compound & symmetry & system & theory & remark & defect formation enthalpy with the Fermi energy at midgap [eV] \\
\hline
KTaP$_2$O$_6$(P$_2$O$_7$) & P2$_1$2$_1$2$_1$ & Cl$_\text{O}$ center, lattice site 4a (0.1 0.4 0.92), growth environment most favourable for its incorporation & r2SCAN with HSE06 band edges & further charges may be stable & -0.36 \\
Ba2LaAg5S6 & C2/m & Ba on La's site, in the growth that favours it most & r2SCAN with HSE06 band edges & - & -0.04 \\
CdAlAsSe & R3m & As vacancy, in the growth that favours it most & r2SCAN+rVV10 with HSE06 band edges & further charges may be stable & 3.00 \\
CuGaTeSe & Cc & F$_\text{Se}$ center, at the defect's most favorable μ limit & r2SCAN+rVV10 with HSE06 band edges & - & 1.92 \\
TiGe$_2$O$_6$ & C2/c & Cl$_\text{O}$ center, 8f site at (0.13, 0.52, 0.44), most favorable growth conditions for the defect & r2SCAN with HSE06 band edges & further charges may be stable & 0.23 \\
Ag$_2$AlBSe$_4$ & I$\bar{4}$ & Be$_\text{B}$ center, at the defect's most favorable μ limit & r2SCAN with HSE06 band edges & - & -0.32 \\
Ca2HfZrO6 & P21/c & Zr vacancy, in the growth that favours it most & r2SCAN with HSE06 band edges & - & 2.49 \\
SrSc$_2$S$_4$ & Pnma & Li$_\text{Sr}$ center, at the defect's most favorable μ limit & r2SCAN with HSE06 band edges & further charges may be stable & 0.39 \\
α-quartz GeO$_2$ & P3$_1$21 & Ge$_\text{i}$ center, at the defect's most favorable μ limit & r2SCAN with HSE06 band edges & further charges may be stable & 1.33 \\
příbramite (CuSbSe2) & Pnma & interstitial Se, in the growth that favours it most & r2SCAN+rVV10 with HSE06 band edges & - & 1.75 \\
In$_2$AlAs$_3$ & I$\bar{4}$m2 & O$_\text{As}$ center, Wyckoff position 4f (0, 0.5, 0.57), growth conditions most favorable for the defect & r2SCAN+rVV10 with HSE06 band edges & - & 2.92 \\
Bi3Al5O12 & Ia-3d & Cr on Al's site, site 24d at 0.38 0 0.25, in the growth that favours it most & r2SCAN with HSE06 band edges & further charges may be stable & 1.19 \\